Calculated properties

Formula; Space group; Case; Functional; Remark; Result
single-layer WSi2N4 supported on Ta(111); -; -; r2SCAN+rVV10; -; "unrelaxed work of separation 0.552 J/m²; spacing 2.58 Å; work function of the contact 3.93 eV; change of vacuum level on adding the sheet -0.973 eV"
LiPuSn2Se4; P2/m; -; r2SCAN+rVV10; -; "hole mass (at 6° from [10−1]) 0.21 m_e; hole mass (at 8° from [101]) 0.95 m_e; hole mass (along b) 1.6 m_e"
NaPO3; P-1; Sr at the Na position (Sr_Na), site 2i at 0.42 0.74 0.7, in the growth that favours it most; r2SCAN with HSE06 band edges; -; "formation energy with Fermi level at valence band top (charge +1) -2.89 eV; formation energy with Fermi level at valence band top (charge 0) 2.81 eV; formation energy with Fermi level at valence band top (charge -1) 7.19 eV"
Cd2OS; Cm; -; HSE06+SOC; -; undoped Seebeck coefficient (900 K) -464 μV/K
Zr3As; P42/n; -; r²SCAN; -; nearest neighbours (Zr–As) 2.75 Å
h-BN; P63/mmc; K on B's site; HSE06; further charges may be stable; "zero phonon line (electron capture at charge 0) 3.27 eV; relaxation energy (electron capture at charge 0) 1.05 eV; mean phonon energy (electron capture at charge 0) 80 meV; classical barrier to nonradiative capture (electron capture at charge 0) 1.18 eV; emission peak if radiative (electron capture at charge 0) 2.22 eV; emission width at 300 K (electron capture at charge 0) 0.71 eV"
La2SnS5; Pbam; Sb at the Sn position (Sb_Sn); r2SCAN with HSE06 band edges; -; "zero phonon line (hole capture at charge 0) 0.40 eV; relaxation energy (hole capture at charge 0) 0.27 eV; mean phonon energy (hole capture at charge 0) 24 meV; lower bound on the Huang Rhys factor (hole capture at charge 0) 11.1; classical barrier to nonradiative capture (hole capture at charge 0) 0.02 eV"
CaFeO3; Pnma; -; r2SCAN+U; -; "field gradient Vzz (Ca) -1.94 ×10²¹ V/m²; field gradient's asymmetry (Ca) 0.67; quadrupole coupling size (Ca) 1.92 MHz; highest NQR line (Ca) 0.391 MHz; field gradient Vzz (Fe) -0.46 ×10²¹ V/m²; field gradient's asymmetry (Fe) 0.34"
TaNbO5; P4/nmm; -; MACE-MPA-0 (machine-learned potential); -; volume 14.7 Å³ per atom
K4OsO4; C2/m; -; r²SCAN; -; "shear modulus 16.7 GPa; Young's modulus 43.0 GPa; Poisson ratio 0.29; density 3.99 g/cm³; hydrostatic bulk modulus 30.8 GPa; universal anisotropy index 2.5"
FeCo4; I4/m; -; r²SCAN; -; "density 8.70 g/cm³; cohesive energy 4.78 eV/atom; states at Fermi level 0.72 per eV per atom"
Rb2BaCr2O8; R-3m; -; r²SCAN; -; "elastic constant (C11) 60.3 GPa; elastic constant (C12) 33.6 GPa; elastic constant (C13) 26.6 GPa; elastic constant (C33) 70.1 GPa; elastic constant (C44) 21.5 GPa; elastic constant (C14) -1.5 GPa"
BaCuSn4; Cmcm; -; r²SCAN; -; "unscreened plasma energy of free electrons 4.71 eV; least unscreened plasma energy over polarisations 4.51 eV; lowest plasmon 12.07 eV; plasmonic quality −ε1/ε2 at 633 nm 0.75; sunlight absorbed by an opaque piece 27 %; daylight through a 10 nm film 22 %"
CuIn2Se2S2; C2; -; r2SCAN+rVV10; -; energy of formation -0.52 eV per atom
ordered Ba0.5Ca0.5Br2; P2/c; -; r2SCAN+rVV10; -; calculated least direct gap 5.12 eV
AgCuGa2O4; P-6m2; -; r²SCAN; -; "rms displacement at 298 K (O, c) 0.066 Å; rms displacement at 298 K (O, perpendicular to c) 0.072 Å"
MgV2F6; C2/m; -; r2SCAN+D3(BJ); not the ground state; volume 12.1 Å³ per atom
KNa2CrH6; P21/c; -; r²SCAN; -; site moments (Cr) 2.10 μB
C16H22Se8; P-1; -; rVV10; -; calculated band gap 0.28 eV
CoPtPd2; Pmmm; -; PBEsol+DMFT; -; "largest lasting moment of a d shell in the paramagnet 1.823 μB; largest instantaneous moment of a d shell 1.982 μB"
ZnGa3; Pm-3m; -; r²SCAN; -; "plasma frequency 11.68 eV; rms Fermi velocity 17.2 ×10⁵ m/s; resistivity times mean free path 6.39 ×10⁻¹⁶ Ω m²"
film of Ca2Sn(100) on NiWO4(010); -; -; r2SCAN+rVV10; -; "work of separation 1.38 J/m²; shortest distance across 2.27 Å; interface dipole -1.72 eV"
AgCuZnSiTe4; I-4; holes in the valence band; r2SCAN+SOC; The undoped crystal's own electrons and holes change the coefficient by 10 μV/K or more up to 10¹⁹ per cm³ at 600 K and up to 10¹⁹ at 900 K, and the second set's often at heavier doping and lower temperature too. Those values, of which some even have their sign reversed, hang on the gap, and on giving electrons and holes the same relaxation time. r2SCAN usually makes a gap too narrow. HSE06 gives these bands a gap of 0.79 eV; "highest power factor over relaxation time (300 K) 6.0 ×10¹⁰ W/(m K² s); highest power factor over relaxation time (600 K) 23 ×10¹⁰ W/(m K² s); highest power factor over relaxation time (900 K) 44 ×10¹⁰ W/(m K² s)"
Y2Sc6Zr; P6/mmm; -; r²SCAN; -; calculated band gap 0.00 eV